First-principles data

orthorhombic bismuth(III) oxide (Bi$_{2}$O$_{3}$) in No. 56
functional: PBE
magnetic moment: 0.00 μB/formula unit

cubic GaMn$_{2}$V in No. 225
functional: r2SCAN
remark: doubtful
magnetic moment: 4.44 μB/formula unit

cubic Bi$_{5}$Se$_{8}$ in No. 216
functional: r2SCAN+rVV10
remark: the magnetic order is undecided
magnetic moment: 0.73 μB/formula unit

cubic ZnMg$_{3}$S$_{4}$ in No. 215
functional: r2SCAN
magnetic moment: 0.00 μB/formula unit

tetragonal double perovskite WCdSr$_{2}$O$_{6}$
functional: r2SCAN
magnetic moment: 0.00 μB/formula unit

rhombohedral Co$_{2}$Fe$_{2}$Ge in No. 166
functional: r2SCAN
magnetic moment: 8.14 μB/formula unit

orthorhombic Zn$_{2}$BaAsN in No. 63
functional: r2SCAN
magnetic moment: 0.00 μB/formula unit

PbYF5 in C2/c
functional: r2SCAN
magnetic moment: 0.00 μB/formula unit

triclinic AuBO$_{2}$ in No. 1
functional: r2SCAN
magnetic moment: 0.00 μB/formula unit

trigonal VMoTi$_{2}$N$_{4}$ in No. 156
functional: r2SCAN
remark: another spin order may be lower
magnetic moment: 1.68 μB/formula unit

Ta3C2 in P4/nmm
functional: r2SCAN
magnetic moment: 0.00 μB/formula unit

tetragonal Rh$_{4}$Cr in No. 87
functional: rSCAN
magnetic moment: 1.74 μB/formula unit

scheelite-type BiLiF$_{4}$
functional: PBE0
magnetic moment: 0.00 μB/formula unit

trigonal Co$_{2}$Zr$_{4}$As$_{5}$ in No. 164
functional: r2SCAN
magnetic moment: 0.00 μB/formula unit

monoclinic Zn$_{3}$CoO$_{4}$ in No. 6
functional: PBEsol+U
magnetic moment: 0.00 μB/formula unit

tetragonal Mg$_{2}$Er in No. 139
functional: PBE
remark: 4f moments left out
magnetic moment: 0.00 μB/formula unit